Simulation summary

As2BaCaZn (space group Cmc2_1, No. 36) / r²SCAN+rVV10 and r²SCAN / strongest infrared line: 183 cm-1 / strongest infrared line's intensity: 381 km/mol / total infrared intensity: 1413 km/mol / highest polar longitudinal frequency: 255 cm-1
CoMg2O8V2 (space group Cmce, No. 64) / r²SCAN+U and HSE06 / strongest infrared line: 811 cm-1 / strongest infrared line's intensity: 2415 km/mol / total infrared intensity: 10437 km/mol / highest polar longitudinal frequency: 958 cm-1
Bi2O6Se (space group Ccce, No. 68) / r²SCAN / strongest infrared line: 859 cm-1 / strongest infrared line's intensity: 1208 km/mol / total infrared intensity: 8304 km/mol / highest polar longitudinal frequency: 924 cm-1
Mg2CrV3O8 (space group R-3) / r²SCAN+U and HSE06 / strongest infrared line: 408 cm-1 / strongest infrared line's intensity: 2818 km/mol / total infrared intensity: 10311 km/mol / highest polar longitudinal frequency: 737 cm-1
As2Pd3S8 (space group P-3m1, No. 164) / r²SCAN+rVV10 and r²SCAN / strongest infrared line: 515 cm-1 / strongest infrared line's intensity: 1018 km/mol / total infrared intensity: 1643 km/mol / highest polar longitudinal frequency: 536 cm-1
F8MnSb2 (space group C2/m, No. 12) / r²SCAN+U+rVV10 and HSE06 / strongest infrared line: 320 cm-1 / strongest infrared line's intensity: 959 km/mol / total infrared intensity: 3957 km/mol / highest polar longitudinal frequency: 596 cm-1
BiSF (space group Pnma) / r²SCAN+rVV10 and r²SCAN / strongest infrared line: 68 cm-1 / strongest infrared line's intensity: 881 km/mol / total infrared intensity: 2113 km/mol / highest polar longitudinal frequency: 335 cm-1
Ga2MgTe4 (space group I-4, No. 82) / r²SCAN+rVV10 and r²SCAN / strongest infrared line: 244 cm-1 / strongest infrared line's intensity: 459 km/mol / total infrared intensity: 1358 km/mol / highest polar longitudinal frequency: 272 cm-1